Simulation summary

Crystal & Symmetry & Theory & Color coordinate L* & Redness (a*) & b* & CIELAB chroma \\
\hline
In1 Ru5 Sc4 & No. 123 & DFT (r2SCAN) & 68 & -2 & -4 & 5 \\
Zr3Rh2 & P4/mmm & DFT (r2SCAN) & 78 & 3 & 12 & 12 \\
Ni2H & P-3m1 & DFT (r2SCAN) & 84 & -1 & 4 & 4 \\
ZrFeSi & P4/nmm & DFT (r2SCAN) & 76 & 2 & 9 & 9 \\
B2 In1 Nb3 & No. 194 & DFT (r2SCAN) & 74 & 1 & -2 & 2 \\
P1 Ru1 Sr1 Zn1 & No. 129 & DFT (r2SCAN) & 76 & -3 & 11 & 11 \\
Ni2 Pt6 W1 & No. 12 & DFT (r2SCAN) & 86 & 0.00 & 2 & 2 \\
La1 Pd1 Pt4 & No. 187 & DFT (r2SCAN) & 83 & -1 & 3 & 3 \\
Ti2AlSn & I-4m2 & DFT (r2SCAN) & 76 & 0.00 & 4 & 4 \\
Bi2 Ca1 In5 & No. 55 & r2SCAN+rVV10 & 89 & 0.00 & 1 & 1 \\
Ga3 Mg2 Sc1 & No. 123 & DFT (r2SCAN) & 85 & 1 & 1 & 2 \\
Au1 Ba1 Sr1 Zn1 & No. 216 & DFT (r2SCAN) & 80 & -4 & 12 & 13 \\
Pd2 Sn1 Zr1 & No. 194 & DFT (r2SCAN) & 74 & -3 & -6 & 6 \\
DyTl3 & Pm-3m & DFT (r2SCAN) & 88 & 0.00 & 6 & 6 \\
Ir7 Zr1 & No. 225 & DFT (r2SCAN) & 86 & -2 & 6 & 7 \\
LaNiGa11 & C2/m & DFT (r2SCAN) & 89 & 1 & 0.00 & 1 \\